First-principles data

Formula	Space group	Case	Method	Formation energy [eV atom⁻¹]	expt.
MgPdO3	R-3	-	r2SCAN	-1.52	-
CaLaCu2As2	No. 164	-	PBEsol	-0.89	-
Y3Fe2Co6Ni	No. 166	-	r2SCAN	-0.12	-
Hf2Zr6Ta2O21	No. 46	-	r2SCAN	-3.59	-
HfTa2CrC3	No. 160	-	PBEsol	-0.49	-
ScZrP2	No. 123	-	r2SCAN	-1.63	-
Si2Te3	No. 8	-	HSE06	-0.14	Si2Te3 (P-31c): formation enthalpy = -18.6 kcal/mol, or -0.161 eV/atom (298 K)
Mo2S2SeTe	-	ultrathin sheet	PET-OMAD-S (machine-learned potential)	-0.71	-
Ca2Ag15In2	R-3m	-	r2SCAN	-0.11	-
ZrB3	C2/m	-	r2SCAN	-0.68	-
LaOs2	No. 194	-	AM05	0.01	-
K5UBr8	No. 82	-	r²SCAN+U	-1.94	-
Ag6Sn5	C2/c	-	r2SCAN	0.09	-
HgUCl5	No. 74	-	r²SCAN+rVV10	-1.60	-
MoRuGe	No. 216	-	r²SCAN+rVV10	-0.14	-
CaNb2S4	No. 57	-	r2SCAN	-1.68	-